Simulation summary

With r2SCAN, we obtain for La$_3$O$_2$Se$_2$ [C2/m, #12] a mean Bader charge (La) of 1.84 e, a mean Bader charge (O) of -1.38 e and a mean Bader charge (Se) of -1.38 e.
Calculations on Rh$_8$Y$_3$Ca [R3m, #160] with r2SCAN yield a mean Bader charge (Ca) of 1.31 e, a mean Bader charge (Y) of 1.68 e and a mean Bader charge (Rh) of -0.79 e.
Calculations on SnAl$_4$Zn$_3$Ca$_2$ [P$\bar{4}$m2, #115] with r2SCAN yield a mean Bader charge (Ca) of 1.37 e, a mean Bader charge (Zn) of -1.36 e, a mean Bader charge (Al) of 0.67 e and a mean Bader charge (Sn) of -1.36 e.
With r2SCAN, we obtain for Al$_2$La$_6$CO [Fm$\bar{3}$m, #225] a mean Bader charge (La) of 1.21 e, a mean Bader charge (Al) of -1.86 e, a mean Bader charge (C) of -2.07 e and a mean Bader charge (O) of -1.48 e.
With r2SCAN+U, we obtain for Ba3GaPu2O9 [P3] a mean Bader charge (Ba) of 1.58 e, a mean Bader charge (Ga) of 1.99 e, a mean Bader charge (Pu) of 2.46 e and a mean Bader charge (O) of -1.30 e.
Calculations on HfNb2Se6 [C2/m] with r2SCAN+rVV10 yield a mean Bader charge (Hf) of 2.02 e, a mean Bader charge (Nb) of 1.61 e and a mean Bader charge (Se) of -0.87 e.
Calculations on MgMnF4 [Cm] with r2SCAN+U yield a mean Bader charge (Mg) of 1.80 e, a mean Bader charge (Mn) of 1.66 e and a mean Bader charge (F) of -0.87 e.
With r2SCAN, we obtain for FeMnHf$_2$ [Fm$\bar{3}$m, #225] a mean Bader charge (Hf) of 1.07 e, a mean Bader charge (Mn) of -0.90 e and a mean Bader charge (Fe) of -1.25 e.